We ran hybrid DFT (HSE06) on Hf on La's site in amorphous La2Si2O7 (mean over sites) (remark: this method missed its lab check; a learned potential made the glass; only 2 of 6 sites gave a value) and found that its 0 → -1 charge transition level above the valence band top, atoms fixed in the relaxed structure of charge state 0 is 5.41 eV and its E_CBM − ε_vert(0→-1) is 0.44 eV.
When trigonal nickel tantalate (space group P321) (temp. 300 K) is calculated with r2SCAN+U, the κ_lat is 7.6 W/m-K, the κL (isotopically pure) is 7.6 W/m-K, the polycrystalline lattice thermal conductivity (100 nm grain size) is 4.2 W/m-K, the lattice thermal diffusivity is 2.7 mm²/s, the isochoric heat capacity Cv is 2.84 MJ/(m³ K) and the heat-capacity-weighted mean anharmonic linewidth relative to frequency (%) is 1.7.
We ran hybrid DFT (HSE06) on a neutral O vacancy in ZnInNO (space group Pmc21) (32-atom cell, from the pure elements) (remark: doubtful: it includes the strain energy of another functional's geometry) and found that its defect formation enthalpy ΔHf is 3.72 eV.
When orthorhombic Sc3CuO (space group Cmcm) is calculated with DFT (r2SCAN), the heat of formation is -1.42 eV/atom.